Formula & Symmetry & Method & Reflectance at a wavelength of 450 nm [%] & Reflectance at a wavelength of 550 nm [%] & Reflectance at a wavelength of 633 nm [%] & Reflectance at a wavelength of 650 nm [%] \\
\hline
C2SSe3Y6 & C2/m, monoclinic & r²SCAN & 25 & 26 & 25 & 24 \\